Simulation summary

MoSi2 (molybdenum disilicide) (space group P6222, no. 180) (in the unit cell of CrSi2) was studied in PBEsol, where its density of electronic states g(E) within roughly 0.2 eV on either side of the Fermi level equals 0.025 states/eV per atom. PbTlCsF4 (space group I4mm, no. 107) was studied in r2SCAN + SOC, where its spin splitting ΔE_VB equals 9 meV, its valence-band spin-splitting coefficient α equals 0.31 eV Å, its spin splitting of the conduction band equals 120 meV and its conduction-band spin-splitting coefficient α equals 0.94 eV Å. Within r2SCAN+rVV10 with HSE06 band edges, Ni incorporated on the Li sublattice in TlLiS (space group P4/nmm, no. 129) (at the allowed chemical potentials that minimize its formation energy) is found to have a defect formation energy with E_F halfway between the VBM and CBM of 0.10 eV. TaNbO4 (space group P21) was studied in r2SCAN, where its bulk modulus K equals 238 GPa. Within r2SCAN+rVV10, trigonal ZrTe2(0001) on tetragonal ZnSiAs2(110) is found to have a smallest cross-interface atomic separation of 3.55 Å and a potential step due to the interface dipole of 0.04 eV. zincite (zinc oxide) ((11-20) biaxial strain, ε = -0.8%) was studied in r2SCAN, where its ε_⊥ (normal to the (11-20) plane) equals 1.009 %. MgLaBaSbO6 (space group F-43m, no. 216) was studied in r2SCAN shifted to the HSE06 gap, where its E_onset (direct absorption, α = 10/μm) equals 5.40 eV, its linear absorption coefficient (direct transitions, 589 nm) equals 0.00 per μm and its ideal solar conversion efficiency of a 0.5 micron thick PV cell without phonon-assisted absorption equals 0.0 %. In2PdSc (space group I4/mmm, no. 139) was studied in r2SCAN, where its ⟨q_Bader⟩(Sc) equals 1.51 e, its ⟨q_Bader⟩(Pd) equals -1.03 e and its ⟨q_Bader⟩(In) equals -0.24 e. Within r2SCAN, MgSc2B6 (space group Cmmm, no. 65) is found to have a bulk modulus K of 182 GPa. Within r2SCAN+rVV10, Ce2Cs2S5 (space group Cmce, no. 64) is found to have a bulk modulus K of 44 GPa. CoYSiN (space group P4/nmm, no. 129) was studied in r2SCAN, where its Y 4d contribution to N(E_F) in states per eV per Y atom equals 0.34, its Co 3d contribution to N(E_F) in states per eV per Co atom equals 0.90, its Si 3p contribution to N(E_F) in states per eV per Si atom equals 0.22 and its N 2p contribution to N(E_F) in states per eV per N atom equals 0.14. Within HSE06, ordered CdSn0.5Ge0.5P2 (space group I-4, no. 82) is found to have a lowest optical phonon frequency at Γ (imaginary shown as negative) of 64.37 cm⁻¹. Within LAK, PtRu2Nb (space group P4/mmm, no. 123) is found to have a density of electronic states g(E) within roughly 0.2 eV on either side of the Fermi level of 0.716 states/eV per atom and an avg. Fermi velocity v_F of 4.775 10⁵ m/s. Within r2SCAN + SOC, Cs6CdBr8 (space group Fm-3m) is found to have a bandgap (r2SCAN, SOC included) of 3.82 eV. Within r2SCAN with HSE06 band edges, a H interstitial defect in GaCdCuS3 (space group Cm, no. 8) (at the allowed chemical potentials that minimize its formation energy) is found to have an E_f(q = +1, E_F = E_VBM) of 0.84 eV and an E_f(q = -1, E_F = E_VBM) of 2.94 eV. AlIrF6 (space group R-3) was studied in r2SCAN shifted to the HSE06 gap + SOC, where its refractive index extrapolated to infinite wavelength equals 1.59, its electronic dielectric constant equals 2.52, its RI at 589 nm equals 1.60, its long-wavelength birefringence equals 0.008, its birefringence value (Δn) at λ = 589 nm equals 0.010 and its Abbe number equals 64. W as a dilute alloying solute in tetragonal pentamolybdenum trisilicide was studied in r2SCAN (remark: it replaces Mo; with a chemical potential of -0.31 eV for the replaced atom), where its solution energy E_sol (elemental solute reference) equals 0.03 eV. InSc2Se4 (space group Cmcm, no. 63) was studied in r2SCAN, where its unsigned quadrupole coupling constant (QCC) of In equals 240 MHz and its highest-frequency In NQR line equals 39.9 MHz. Within r2SCAN + SOC, electron transport in ordered BeGeAs0.5P1.5 (space group C2, no. 5) (remark: The undoped crystal's own electrons and holes change the coefficient by 10 μV/K or more up to 10¹⁸ per cm³ at 900 K, and the second set's often at heavier doping and lower temperature too. Those values hang on the gap, and on giving electrons and holes the same relaxation time. r2SCAN usually makes a gap too narrow. HSE06 gives these bands a gap of 1.44 eV) is found to have a highest power factor normalised by the relaxation time at room temperature with a Seebeck coefficient of magnitude no less than 100 microvolts per K of 5.2 ×10¹⁰ W/(m K² s) and a highest power factor normalised by the relaxation time at 600 K with a Seebeck coefficient of magnitude no less than 100 microvolts per K of 20 ×10¹⁰ W/(m K² s). Ir5VSc2B2 (space group P4/mbm, no. 127) was studied in r2SCAN, where its bulk modulus K equals 252 GPa. CsSrF3 (cesium strontium fluoride) (space group R-3c, no. 167) was studied in SevenNet-0 (machine-learned potential), where its formation enthalpy equals -3.4 eV atom⁻¹. Within r2SCAN, Sc2SiS (space group R-3m, no. 166) is found to have a root-mean-square displacement of Sc along one axis at 0 K of 0.046 Å, a root-mean-square displacement of Si along one axis at 0 K of 0.049 Å and a root-mean-square displacement of S along one axis at 0 K of 0.048 Å. Within r2SCAN+rVV10, tetragonal Bi2OS2(001) on cubic GeTe(100) is found to have a W_sep of 0.35 J/m2 and a smallest cross-interface atomic separation of 3.30 Å. Pa2Rb2S5 (space group Cmce, no. 64) was studied in r2SCAN+rVV10, where its ⟨q_Bader⟩(Rb) equals 0.81 e, its ⟨q_Bader⟩(Pa) equals 2.16 e and its ⟨q_Bader⟩(S) equals -1.19 e.